Q: What does r2SCAN give for NiInHfSe3 (space group Cmcm)?
A: The unit cell volume (24 atoms) is 543.4 Å³.

Task: estimate the GFN1-xTB (tight binding) result for In5P4Sb (space group No. 119).
Answer: unit-cell volume 558.9 Å³ and number of formula units Z 2

Task: estimate the r2SCAN result for Ca3CdO4 (space group No. 59).
Answer: conventional cell volume (16 atoms) 256.8 Å³ and volume per atom 16.05 Å³

Q: What does r2SCAN give for Mg2STe (space group No. 122)?
A: The unit cell volume is 441.3 Å³, the number of atoms in the cell is 16 and the volume per atom is 27.58 Å³.

Task: estimate the r2SCAN+U result for BaSr2CrO5 (space group No. 140).
Answer: conventional cell volume (36 atoms) 557.3 Å³

Task: estimate the PBEsol result for Ni2PtTe6 (space group No. 148).
Answer: unit cell volume (hexagonal axes, 27 atoms) 611.6 Å³

Q: What does r2SCAN give for Cs2SrZnI2Br4 (space group No. 139)?
A: The unit cell volume (20 atoms) is 770.0 Å³.

Task: estimate the r2SCAN result for CsTaVO5 (space group C2/m).
Answer: unit cell volume 495.0 Å³ and number of atoms in the cell 32

Task: estimate the r2SCAN result for InGa3Sb4 (space group No. 221).
Answer: unit cell volume (8 atoms) 199.3 Å³

Q: What does r2SCAN+rVV10 give for Cs2PrTe2Br (space group No. 164)?
A: The unit cell volume (Z = 1) is 258.2 Å³.

Q: What does r2SCAN give for Hg3Zn3S5Se (space group P3m1) (remark: doubtful: two programs disagree under PBEsol)?
A: The cell volume V (12 atoms) is 278.1 Å³.

Q: What does r2SCAN give for K2CaSiO4 (space group No. 82)?
A: The volume of the unit cell (16 atoms) is 264.0 Å³ and the volume per atom is 16.50 Å³.

Task: estimate the SevenNet-0 (machine-learned potential) result for Sr2NbSnO6 (space group No. 87).
Answer: unit cell volume (20 atoms) 276.7 Å³

Q: What does N12 give for BaHBr2 (space group No. 10)?
A: The cell volume V (Z = 2) is 228.5 Å³.

Task: estimate the PBEsol result for PtCo2NiSi8 (space group No. 12).
Answer: conventional cell volume 321.3 Å³, number of formula units Z 2 and volume per atom 13.39 Å³

Q: What does r2SCANh give for LiLaOSe (space group No. 129)?
A: The unit-cell volume is 151.7 Å³ and the number of formula units Z is 2.

Task: estimate the PET-MAD-S 1.6 (machine-learned potential) result for C3Si5 (space group No. 156).
Answer: unit-cell volume (8 atoms) 92.21 Å³ and volume per atom 11.53 Å³

Q: What does r2SCAN give for K2PaIrO6 (space group No. 225)?
A: The cell volume V is 560.4 Å³, the number of formula units Z is 4 and the volume per atom is 14.01 Å³.

Task: estimate the HSE06 result for ZrVSn (space group No. 139).
Answer: unit cell volume 231.8 Å³, number of atoms in the cell 12 and volume per atom 19.31 Å³

Q: What does LDA give for TiMnRhSn (space group No. 216)?
A: The cell volume V is 225.6 Å³ and the number of formula units Z is 4.

Q: What does LDA give for neptunium dodecaboride (space group No. 225)?
A: The unit-cell volume is 397.9 Å³ and the number of atoms in the cell is 52.

Q: What does CHGNet 0.3.0 (machine-learned potential) give for Ag2YGaGeO6 (space group C2)?
A: The conventional cell volume is 325.6 Å³, the number of atoms in the cell is 22 and the volume per atom is 14.80 Å³.

Q: What does MACE-MPA-0 (machine-learned potential) give for K3AuBr2 (space group No. 71)?
A: The unit cell volume (Z = 2) is 453.4 Å³.

Q: What does PBEsol give for Ti2Al2CN (space group No. 44)?
A: The unit-cell volume is 144.3 Å³, the number of formula units Z is 2 and the volume per atom is 12.02 Å³.

Task: estimate the PBEsol result for Hg3CdSe2Te2 (space group R3m).
Answer: cell volume (hexagonal axes) 755.3 Å³ and number of atoms in the cell 24

Q: What does SevenNet-l3i5 (machine-learned potential) give for CoRh3Si8 (space group No. 89)?
A: The unit cell volume (12 atoms) is 164.2 Å³.

Task: estimate the PET-MAD-S 1.6 (machine-learned potential) result for InGaN2 (space group No. 160).
Answer: unit cell volume (hexagonal axes, 12 atoms) 161.5 Å³

Q: What does PBEsol+SOC give for divanadium nitride (space group No. 141)?
A: The cell volume V (12 atoms) is 125.1 Å³.

Q: What does r2SCAN give for LaAuIn3 (space group I4mm)?
A: The volume of the conventional unit cell (10 atoms) is 254.6 Å³.

Q: What does HSE06 give for olivine-type NaSmGeO4?
A: The volume of the conventional unit cell (Z = 4) is 408.0 Å³ and the volume per atom is 14.57 Å³.

Task: estimate the r2SCAN result for Pb2Hg3S4Se (space group No. 44).
Answer: unit-cell volume (Z = 2) 608.5 Å³

Task: estimate the PET-OMAD-S (machine-learned potential) result for YPtAlGe (space group No. 63).
Answer: unit cell volume 302.6 Å³, number of atoms in the cell 16 and volume per atom 18.92 Å³